First-principles data

Within DFT (r2SCAN), W$_{3}$VN$_{4}$ (Fmm2) is found to have a volume of the unit cell (Z = 8) of 630.8 Å³.

Within hybrid DFT (HSE06), wolframite-type ScNbO$_{4}$ (P2/c) is found to have a volume of the unit cell (12 atoms) of 138.7 Å³.

rock salt SrS (Fm$\bar{3}$m) was studied in SevenNet-l3i5+D3(BJ) (machine-learned potential), where its volume of the unit cell (Z = 4) equals 214.9 Å³.

Hf$_{2}$Co$_{3}$GeSi$_{3}$ (Amm2) was studied in MACE-MPA-0 (machine-learned potential), where its volume of the unit cell equals 253.7 Å³ and its number of formula units Z equals 2.

Mg$_{30}$CrTiO$_{32}$ (P4/mmm) was studied in r2SCAN+U, where its volume of the unit cell (64 atoms) equals 602.2 Å³.

Within HSE06+D3, SnH$_{4}$ (I$\bar{4}$3m) (remark: doubtful: two programs disagree under rev-vdW-DF2) is found to have a volume of the unit cell of 176.7 Å³ and a number of formula units Z of 2.

MgBe(SO$_{4}$)$_{2}$ (C2) was studied in DFT (r2SCAN), where its volume of the unit cell equals 325.0 Å³, its number of atoms in the cell equals 24 and its volume per atom equals 13.54 Å³.

Within r2SCAN+rVV10, In$_{2}$SeS (Pmma) is found to have a volume of the unit cell (16 atoms) of 383.7 Å³.